Simulation summary

With PBE+U, we obtain for tetragonal K$_{2}$Mn$_{4}$O$_{9}$ (space group P4$_{2}$/m, No. 84) (remark: another spin order may be lower) a total magnetic moment of 12.0 μB per formula unit.
Calculations on CaCuHg2In2 (space group Pmma) with DFT-r2SCAN yield a total magnetic moment of 0.00 μB per formula unit.
Calculations on hexagonal Sc$_{2}$Ni$_{2}$N$_{3}$Cl$_{3}$ (space group P$\bar{6}$m2, No. 187) with DFT (LDA) (remark: another spin order may be lower) yield a total magnetic moment of 2.01 μB per formula unit.
Calculations on hexagonal Ni$_{2}$Si$_{3}$ (space group P6$_{3}$/mmc, No. 194) with DFT-r2SCAN yield a total magnetic moment of 0.00 μB per formula unit.
Calculations on rhombohedral HoBiTe$_{3}$ (space group R3m, No. 160) with r2SCAN+rVV10 (remark: 4f moments left out) yield a total magnetic moment of 0.00 μB per formula unit.
Calculations on monoclinic LiAlH$_{2}$ (space group C2/c, No. 15) with DFT-r2SCAN yield a total magnetic moment of 0.00 μB per formula unit.
Calculations on rhombohedral Ba$_{3}$Bi$_{2}$O$_{8}$ (space group R$\bar{3}$m, No. 166) with DFT-r2SCAN yield a total magnetic moment of 0.00 μB per formula unit.
Calculations on L12 FePt$_{3}$ with DFT-HSE06 yield a total magnetic moment of 5.39 μB per formula unit.
With r2SCAN+rVV10, we obtain for monoclinic Rb$_{3}$Sc$_{8}$S$_{12}$ (space group C2/m, No. 12) a total magnetic moment of 0.00 μB per formula unit.
With DFT-r2SCAN, we obtain for tetragonal Ti$_{2}$CrAl (space group P4/mmm, No. 123) a total magnetic moment of 0.00 μB per formula unit.
Calculations on DyCu2Si2 (space group I4/mmm) with HISS (remark: other calculations of this phase find no net moment) yield a total magnetic moment of 5.03 μB per formula unit.
Calculations on tetragonal HgSnAs$_{2}$ (space group P$\bar{4}$m2, No. 115) with r2SCAN+rVV10 yield a total magnetic moment of 0.00 μB per formula unit.